orthorhombic Na2CdSiSeS3 (Cmc21, orthorhombic)
functional: HSE06
total energy with respect to the Cm-ordered phase: -1.227 meV atom⁻¹